Crystal  Symmetry  Functional  Density of states N(E) averaged over approximately EF ± 0.4 eV [states/eV per atom]
Pb2HgSnS4  Pmm2  DFT-HSE06  0.066